Computed values

r²SCAN gives WHfC2 (space group P-6m2) a density of states within about 0.2 eV of the Fermi level of 0.532 states/eV per atom, a mean Fermi velocity of 3.381 10⁵ m/s, a Drude plasma energy (mean over directions) of 4.073 eV, a Drude plasma energy (in the basal plane) of 4.522 eV, a Drude plasma energy (along c) of 2.978 eV and a resistivity times mean free path, ρλ (mean over directions) of 12.27 10⁻¹⁶ Ω m².